DFT results

compound & symmetry & theory & result \\
\hline
Ta4NiGe & P4/mcc & DFT-r2SCAN & minimum Ge–Ge interatomic distance 2.48 Å; minimum Ni–Ni interatomic distance 2.48 Å; first-neighbor distance r(Ta–Ni) 2.59 Å \\
CaCu$_2$Ga & #166 & DFT-r2SCAN & first-neighbor distance r(Cu–Ga) 2.45 Å; first-neighbor distance r(Ca–Cu) 2.86 Å \\
lanthanum metaphosphate & #20 & DFT-r2SCAN & first-neighbor distance r(P–O) 1.48 Å; first-neighbor distance r(La–O) 2.43 Å \\
NaLi2MnO4 & Pmn21 & r2SCAN+U & first-neighbor distance r(Mn–O) 1.69 Å; first-neighbor distance r(Li–O) 1.95 Å; first-neighbor distance r(Na–O) 2.26 Å \\
SrLaTe$_2$ & #164 & r2SCAN+rVV10 & first-neighbor distance r(La–Te) 3.21 Å; first-neighbor distance r(Sr–Te) 3.30 Å \\
La$_2$Co$_2$Zn & #15 & DFT-r2SCAN & minimum Co–Co interatomic distance 2.42 Å; first-neighbor distance r(Co–Zn) 2.59 Å; first-neighbor distance r(La–Co) 2.73 Å \\
Zr2RhIr & Pm & DFT-r2SCAN & first-neighbor distance r(Zr–Rh) 2.70 Å; first-neighbor distance r(Zr–Ir) 2.72 Å \\
CaTeO3 & P21 & DFT-r2SCAN & first-neighbor distance r(Te–O) 1.85 Å; first-neighbor distance r(Ca–O) 2.22 Å \\
PtAu$_6$Zn & #139 & DFT-r2SCAN & minimum Au–Au interatomic distance 2.83 Å; first-neighbor distance r(Au–Zn) 2.83 Å; first-neighbor distance r(Pt–Au) 2.83 Å \\
Sr$_2$Pd$_4$Ge$_3$As & #115 & DFT-r2SCAN & first-neighbor distance r(Pd–Ge) 2.53 Å; first-neighbor distance r(Pd–As) 2.57 Å; first-neighbor distance r(Sr–Ge) 3.31 Å \\
Re$_3$Te$_8$Cl$_3$ & #18 & r2SCAN+rVV10 & first-neighbor distance r(Te–Cl) 2.41 Å; first-neighbor distance r(Re–Te) 2.66 Å; minimum Re–Re interatomic distance 2.67 Å; minimum Te–Te interatomic distance 2.77 Å \\
Fe$_4$Ni$_5$Zn & #47 & DFT-r2SCAN & minimum Fe–Fe interatomic distance 2.46 Å; first-neighbor distance r(Fe–Ni) 2.49 Å; first-neighbor distance r(Ni–Zn) 2.52 Å \\
PuBrCl$_3$ & #63 & r2SCAN+rVV10 & first-neighbor distance r(Pu–Cl) 2.49 Å; first-neighbor distance r(Pu–Br) 2.66 Å \\
Gd$_2$OsIrP$_2$O$_2$ & #115 & DFT-r2SCAN & first-neighbor distance r(Gd–O) 2.28 Å; first-neighbor distance r(Ir–P) 2.34 Å; first-neighbor distance r(Os–P) 2.34 Å \\
CePtAl & #62 & DFT-r2SCAN & first-neighbor distance r(Pt–Al) 2.62 Å; first-neighbor distance r(Ce–Pt) 2.92 Å \\
CaAu$_6$Sn & #2 & DFT-r2SCAN & minimum Au–Au interatomic distance 2.71 Å; first-neighbor distance r(Au–Sn) 2.76 Å; first-neighbor distance r(Ca–Au) 3.03 Å \\
ZrMn$_6$GaGe$_5$ & #187 & DFT-r2SCAN & first-neighbor distance r(Mn–Ge) 2.50 Å; first-neighbor distance r(Mn–Ga) 2.54 Å; minimum Ge–Ge interatomic distance 2.64 Å; first-neighbor distance r(Zr–Ge) 2.78 Å \\
Sr12Zn2Co6O25 & C2/m & r2SCAN+U & first-neighbor distance r(Co–O) 1.85 Å; first-neighbor distance r(Zn–O) 1.94 Å; first-neighbor distance r(Sr–O) 2.43 Å \\
C12H10Cl2HgN4O2 & P2/c & r2SCAN+rVV10 & first-neighbor distance r(N–H) 1.03 Å; first-neighbor distance r(C–H) 1.08 Å; first-neighbor distance r(C–O) 1.24 Å; first-neighbor distance r(C–N) 1.33 Å; minimum C–C interatomic distance 1.39 Å; first-neighbor distance r(Hg–Cl) 2.36 Å \\
AgHgCdCl$_5$ & #15 & r2SCAN+rVV10 & first-neighbor distance r(Hg–Cl) 2.40 Å; first-neighbor distance r(Ag–Cl) 2.46 Å; first-neighbor distance r(Cd–Cl) 2.53 Å \\
Co$_5$Pt & #38 & DFT-r2SCAN & minimum Co–Co interatomic distance 2.42 Å; first-neighbor distance r(Co–Pt) 2.55 Å \\
Mn$_{21}$Ga$_2$C$_6$ & #5 & DFT-r2SCAN & first-neighbor distance r(Mn–C) 2.08 Å; minimum Mn–Mn interatomic distance 2.39 Å; first-neighbor distance r(Mn–Ga) 2.51 Å \\
Ni$_5$SiBi & #123 & DFT-r2SCAN & first-neighbor distance r(Ni–Si) 2.28 Å; first-neighbor distance r(Ni–Bi) 2.66 Å \\
NpTeO$_6$ & #148 & DFT-r2SCAN & first-neighbor distance r(Te–O) 1.92 Å; first-neighbor distance r(Np–O) 2.06 Å \\